According to MACE-MPA-0 (machine-learned potential), alpha-VSr2O4 (I4/mmm) (+1.6% biaxial strain in the (100) plane) has a frequency of the lowest Γ-point optical mode (negative values denote imaginary frequencies) of 91.66 cm⁻¹.